Computed values

Ag₃VSe₃S (space group R3m), interstitial hydrogen (Hᵢ), in the growth regime where the defect forms most readily; r2SCAN+rVV10 with HSE06 band edges (remark: further charges may be stable); defect formation energy with EF halfway between the VBM and CBM: 1.23 eV
La₁₀Se₁₉ (space group P4₂/n), nitrogen replacing selenium (N_Se), Wyckoff site 8g, x = 0.07, y = 0.61, z = 0.75, growth conditions minimizing the defect's E_form; r2SCAN+rVV10 with HSE06 band edges (remark: further charges may be stable); defect formation energy with EF halfway between the VBM and CBM: 2.96 eV
BaGaAlTe₄ (space group P4/nbm), gallium antisite on the aluminum site (Ga_Al), in the growth regime where the defect forms most readily; r2SCAN+rVV10 with HSE06 band edges; defect formation energy with EF halfway between the VBM and CBM: 0.00 eV
CuInSeS (space group Cc), vacant selenium site (Va_Se), in the growth regime where the defect forms most readily; r2SCAN with HSE06 band edges; defect formation energy with EF halfway between the VBM and CBM: 1.26 eV
Cu₂HgSnSe₃S (space group Cm), erbium replacing mercury (Er_Hg), in the growth regime where the defect forms most readily; r2SCAN with HSE06 band edges; defect formation energy with EF halfway between the VBM and CBM: 1.08 eV
RbVO(P2O7) (space group P21/c), Ti on V's site, in the growth that favours it most; r2SCAN with HSE06 band edges; defect formation energy with EF halfway between the VBM and CBM: 2.02 eV
Tm₄O₄(BO₃)Cl (space group P2₁/c), nitrogen replacing oxygen (N_O), 4e site, x = 0.27, y = 0.11, z = 0.96, in the growth limit that most favours the defect; r2SCAN with HSE06 band edges; defect formation energy with EF halfway between the VBM and CBM: 1.67 eV
Si(CN2)2 (space group Pn-3m), B on Si's site, in equilibrium with the phases into which the crystal would decompose; r2SCAN with HSE06 band edges (remark: further charges may be stable; The perfect crystal gains by a distortion that a defect or a carrier set off in another calculation, so it is probably unstable at 0 K, and these numbers are for the undistorted form); defect formation energy with EF halfway between the VBM and CBM: 1.16 eV